[r2SCAN shifted to the HSE06 gap] V₂PbO₆ in Pnma, no. 62: refractive index at long wavelengths = 2.38, electronic permittivity = 5.68, refractive index at 589 nm = 2.51, birefringence at long wavelengths = 0.180, birefringence at 589 nm = 0.198, Abbe number = 14
[DFT-r2SCAN] CdPd₂Ce₂ in P4/mbm, no. 127: states at the Fermi level = 0.86 per eV per atom
[r2SCAN+rVV10] super-Cmcm InSb: formation energy = -0.07 eV/atom; vs experimental value: InSb (F-43m): formation enthalpy -7.44 kcal/mol, or -0.161 eV/atom (298 K)
[r2SCAN+U] Ba3NiNb2O9 in P-3m1: vibrational free energy (50 K) = 57 meV/atom, vibrational free energy (100 K) = 55 meV/atom, vibrational free energy (200 K) = 43 meV/atom, vibrational free energy (298 K) = 24 meV/atom, vibrational free energy (600 K) = -75 meV/atom, vibrational free energy (1000 K) = -261 meV/atom
[r2SCAN+rVV10] antiperovskite AuRb₃O: energy above hull = 35 meV/atom, cohesive energy = 2.57 eV/atom, density = 4.81 g/cm³, formation energy with spin-orbit coupling = -0.716 eV/atom
[DFT-r2SCAN] V₃Ti₂C₄ in C2/m, no. 12: bulk modulus = 235 GPa
[DFT-r2SCAN] Mg2SeS in R-3m, (10-14) surface, ending in Mg2SeS over Mg2SeS: calculated gap at face = 2.66 eV
[DFT-r2SCAN] α-Sm: electrons per atom (filled shells, Sm 5d) = 2.2, band centre from the Fermi level (filled shells, Sm 5d) = -1.01 eV
[DFT-r2SCAN] In₇Np in Fm3̄m, no. 225: sizes of spin moments (with spin-orbit coupling, Np) = 3.73 μB
[r2SCAN+U] RhCoF₆ in C2, no. 5: magnetisation = 0.50 T
[r2SCAN+U shifted to the HSE06 gap] MnVP₂O₈F₂ in P1̄, no. 2: refractive index at long wavelengths = 2.09, electronic permittivity = 4.36, refractive index at 589 nm = 2.30, birefringence at long wavelengths = 0.318, birefringence at 589 nm = 0.494, onset of direct absorption at 1 per μm = 2.57 eV
[DFT-PBEsol] VNbSe₅ in Pnma, no. 62: density of states within about 0.4 eV of the Fermi level = 0.446 states/eV per atom
[DFT-r2SCAN] Ba2AuZn3In4 in P-4m2: states at Fermi level with spin-orbit coupling = 0.46 per eV per atom
[r2SCAN with spin–orbit coupling] MnBe₄Se₅ in I4̄, no. 82: magnetic anisotropy constant = 0.0031 MJ/m³, magnetic anisotropy energy = 0.0036 meV per magnetic atom
[r2SCAN+rVV10] Cr(110) on Li2O(111) (antifluorite structure): spacing = 2.76 Å
[HSE06 with spin–orbit coupling] ThBa₃Se₇ in Imm2, no. 44, holes: highest power factor over relaxation time (300 K) = 8.3 ×10¹⁰ W/(m K² s), highest power factor over relaxation time (600 K) = 13 ×10¹⁰ W/(m K² s), highest power factor over relaxation time (900 K) = 14 ×10¹⁰ W/(m K² s)